Calculated properties

r2SCAN+U gives Rb2Mn(SO4)2·6H2O in P21/c a C46 of -0.1 GPa.